Simulation summary

[DD-r2SCANH with spin-orbit coupling] MgSnI4 (Imma, no. 74): bandgap difference (lowest direct − fundamental, DD-r2SCANH) = 0.19 eV